Ba7Pd2In2 (space group Cmmm) was studied in r2SCAN meta-GGA, where its first-neighbor distance r(In–In) equals 2.90 Å and its Ba–Pd nearest-neighbor distance equals 3.13 Å.
Within r2SCAN meta-GGA, V4GaC2P (space group P-6m2) is found to have an electric field gradient (EFG) V$_{zz}$ at gallium nuclei of -12.8 ×10²¹ V/m², a η of the EFG at Ga of 0.00, a Ga NQCC (absolute value) of 52.8 MHz, a max. NQR freq. (Ga) of 26.4 MHz, an electric field gradient (EFG) V$_{zz}$ at carbon nuclei of 0.20 ×10²¹ V/m² and a η of the EFG at C of 0.00.
Within r2SCAN+rVV10, MgGaAlTe4 (space group I-4) is found to have an electron DOS mass m$_{de}$ of 0.36 m0, an effective density of states in the conduction band at 300 K of 5.5e+18 cm^-3, an E$_{CB2}$ − E$_{CB1}$ of 0.83 eV, a hole effective mass of 0.92 m0, a density-of-states mass m$_d$* for holes of 2.8 m0 and a hole effective density of states (Nv) at 300 K of 1.2e+20 cm^-3.
Within r2SCAN+rVV10 shifted to the HSE06 gap, C$_8$H$_{18}$Cd$_2$Cl$_4$N$_2$O$_6$ (space group P2$_1$/c) is found to have a direct optical absorption onset E$_{onset}$ at 1 μm⁻¹ of 6.13 eV, a calculated blueshift of the absorption onset from the bandgap of 0.38 eV, a direct optical absorption onset E$_{onset}$ at 10 μm⁻¹ of 6.68 eV, an absorption coefficient at 589 nm from direct transitions of 0.00 per μm and a photovoltaic efficiency limit of a 0.5 μm film from direct optical transitions of 0.0 %.
KNdSiSe4 (space group P21) was studied in r2SCAN+rVV10, where its average partial charge on potassium by Bader partitioning equals 0.84 e, its average partial charge on neodymium by Bader partitioning equals 1.90 e, its average partial charge on silicon by Bader partitioning equals 2.27 e and its average partial charge on selenium by Bader partitioning equals -1.25 e.
Within r2SCAN meta-GGA, ZrTiCo2 (space group Cmcm) is found to have a heat of formation of -0.33 eV per atom.
A N-for-O substitution (N$_{O}$) in In$_2$TeO$_6$ (indium tellurate) (space group P321) (at (x, y, z) = (0.09, 0.21, 0.22), Wyckoff 6g) was studied in HSE06 hybrid DFT, where its triple donor level (+2/+3) above E$_v$ equals 0.58 eV, its triple donor level (+2/+3) below E$_c$ equals 2.50 eV, its acceptor level (-1/0) above E$_v$ equals 2.53 eV and its acceptor level (-1/0) below E$_c$ equals 0.56 eV.
Y$_2$Ni$_3$TlGe$_4$ (space group P$\bar{4}$m2) was studied in r2SCAN meta-GGA, where its density ρ equals 8.099 g/cm^3, its mean nearest-neighbour distance equals 2.539 Å, its unit-cell edge length a equals 4.112 Å, its lattice parameter c equals 10.29 Å and its mean distance d$_{avg}$ of the 8 nearest atoms from the Tl site equals 2.785 Å.
A native Be interstitial (Be$_{i}$) in K$_2$Na$_4$Be$_2$O$_5$ (space group P4$_2$/mnm) (optimal growth conditions for forming the defect) was studied in r2SCAN with HSE06 band edges (remark: further charges may be stable), where its E$_f$(q = +2, E$_F$ = E$_{VBM}$) equals -1.81 eV, its E$_f$(q = +1, E$_F$ = E$_{VBM}$) equals 1.11 eV and its E$_f$(q = 0, E$_F$ = E$_{VBM}$) equals 4.99 eV.
Within r2SCAN meta-GGA, TiCu3Zn4 (space group P4/mmm) is found to have a mean Ti Bader volume of 10.8 Å3, a mean Cu Bader volume of 13.5 Å3 and a mean Zn Bader volume of 13.7 Å3.
Cu$_2$SiS$_3$ (space group Imm2) was studied in r2SCAN meta-GGA (remark: signs depend on the cell's orientation), where its e$_{15}$ component of the piezoelectric stress tensor equals 0.20 C/m2, its e$_{24}$ component of the piezoelectric stress tensor equals 0.09 C/m2, its e$_{31}$ component of the piezoelectric stress tensor equals 0.27 C/m2, its e$_{32}$ component of the piezoelectric stress tensor equals 0.12 C/m2 and its e$_{33}$ component of the piezoelectric stress tensor equals 0.05 C/m2.
When FeO2H (α (goethite), Pnma) is measured, the ordered moment is 4 μB (for Fe). Within HSE06 hybrid DFT, lepidocrocite (iron(III) oxide-hydroxide) (space group Cmcm) is found to have a size of the largest magnetic moment inside any iron atomic sphere of 4.01 Bohr magnetons and a size of the largest magnetic moment inside any oxygen atomic sphere of 0.17 Bohr magnetons.
Within r2SCAN meta-GGA, Ba$_3$CuRu$_2$O$_9$ (space group P2$_1$/m) is found to have a volume of 13.7 Å³ per atom.
LaAsS (space group Pnma) was studied in r2SCAN meta-GGA, where its electron DOS mass m$_{de}$ equals 1.1 m0, its effective density of states in the conduction band at 300 K equals 2.8e+19 cm^-3, its E$_{CB2}$ − E$_{CB1}$ equals 0.00 eV, its hole effective mass equals 0.48 m0, its density-of-states mass m$_d$* for holes equals 1.3 m0 and its hole effective density of states (Nv) at 300 K equals 3.7e+19 cm^-3.
Within HSE06 hybrid DFT, In$_2$Se$_2$S (space group I4$_1$md) is found to have a heat of formation of -0.63 eV per atom.
Within r2SCAN meta-GGA, Ca$_3$LaP$_2$N (space group Immm) is found to have an elastic stiffness C44 of 39.2 GPa, an elastic stiffness C55 of 31.8 GPa and an elastic stiffness C66 of 35.2 GPa.
Within r2SCAN meta-GGA, CePtSbH (space group P3m1) is found to have a net magnetic moment μ of 0.00 μB/atom.
Within r2SCAN meta-GGA, CaAu$_4$Zn (space group Cmcm) is found to have a worst-axis ρ$_{0λ}$ of 15.0 ×10⁻¹⁶ Ω m².
P-type conduction in Bi$_2$O$_2$(SeO$_4$) (space group Ccce) was studied in r2SCAN with spin–orbit coupling, where its Seebeck coefficient at 600 K and a carrier concentration of 1e+18 cm⁻³ equals 746 μV/K, its Seebeck coefficient at 600 K and a carrier concentration of 1e+19 cm⁻³ equals 547 μV/K, its Seebeck coefficient at 600 K and a carrier concentration of 1e+20 cm⁻³ equals 349 μV/K and its Seebeck coefficient at 600 K and a carrier concentration of 1e+21 cm⁻³ equals 156 μV/K.
Y$_3$Ag$_3$ZrTe$_8$ (space group R$\bar{3}$m) was studied in r2SCAN+rVV10, where its volume equals 30.1 Å³ per atom.
CrCoSi (space group Pnma) was studied in r2SCAN meta-GGA, where its 3d-projected electron count per Cr site in the occupied bands equals 5.1, its occupied Cr 3d band center relative to the valence band maximum equals -2.17 eV, its 3d-projected electron count per Co site in the occupied bands equals 8.0, its occupied Co 3d band center relative to the valence band maximum equals -2.12 eV, its 3p-projected electron count per Si site in the occupied bands equals 3.1 and its occupied Si 3p band center relative to the valence band maximum equals -4.02 eV.
Within r2SCAN+rVV10, Ca$_4$FeNi$_2$C$_5$ (space group C2/m) is found to have a density ρ of 3.46 g/cm^3, a decomposition energy ΔE$_d$ (compound minus competing phases) of 30 meV per atom and a cohesive energy of the solid of 5.39 eV per atom.
Within r2SCAN meta-GGA, K$_2$SbB$_3$O$_8$ (space group P2$_1$/c) is found to have an elastic shear modulus of 37.8 GPa, an elastic modulus of 93.1 GPa, a Poisson's ratio ν of 0.23, a density ρ of 3.42 g/cm^3, a bulk modulus of 53.4 GPa and an elastic anisotropy (universal index) of 1.5.
Within r2SCAN meta-GGA, YPt5Ge2 (space group Immm) is found to have a heat of formation of -0.74 eV per atom.
Tl$_2$NpO$_2$Cl$_4$ (space group C2/m) was studied in r2SCAN+U, where its electric field gradient (EFG) V$_{zz}$ at thallium nuclei equals -2.86 ×10²¹ V/m², its η of the EFG at Tl equals 0.28, its electric field gradient (EFG) V$_{zz}$ at oxygen nuclei equals 1.97 ×10²¹ V/m², its η of the EFG at O equals 0.13, its O NQCC (absolute value) equals 1.22 MHz and its max. NQR freq. (O) equals 0.364 MHz.
Within r2SCAN with HSE06 band edges, TaNi$_3$/Ga$_2$AsP(001) (remark: this method failed its lab check) is found to have an n-type barrier height of 1.04 eV and a p-type barrier height of 0.77 eV.
Within DFT-LDA, In$_7$GaSe$_4$S$_4$ (space group P3m1) (ε$_{biax}$ = -1.5% in the (0001) plane) is found to have a calculated band-gap energy of 0.64 eV.
Within r2SCAN+U, Sr$_2$NiWO$_6$ (strontium nickel tungstate) (space group I4/m) is found to have an in-plane (ab) electron effective mass of 2.8 m0 and an electron effective mass along c of 3.8 m0.
Within r2SCAN with spin–orbit coupling, C$_{13}$H$_{11}$AgClN$_3$ (space group P$\bar{1}$) is found to have a spin splitting of the valence band of 0.00 meV, a valence-band spin-splitting strength α$_v$ of 0.00 eV Å, a conduction-band spin splitting of 0.00 meV and a conduction band spin splitting parameter α$_c$ of 0.00 eV Å.
Within r2SCAN meta-GGA, MgTiPt$_4$Zn$_2$ (space group P4/mmm) is found to have a heat of formation of -0.81 eV per atom.
HfCuGe (space group I4/mmm) was studied in r2SCAN meta-GGA, where its maximum phonon wavenumber equals 252 cm⁻¹, its average phonon frequency ⟨ω⟩ equals 158 cm⁻¹, its Debye temp. (from avg. phonon frequency) equals 304 K, its largest gap in the phonon spectrum equals 20 cm⁻¹, its ZPE equals 29.4 meV per atom and its specific isochoric heat capacity c$_v$ at T = 298 K equals 0.225 J g⁻¹ K⁻¹.
Within r2SCAN meta-GGA, K2Cu3US5 (space group Cmcm) is found to have a mean K Bader volume of 20.9 Å3, a mean Cu Bader volume of 12.9 Å3, a mean U Bader volume of 18.5 Å3 and a mean S Bader volume of 28.3 Å3.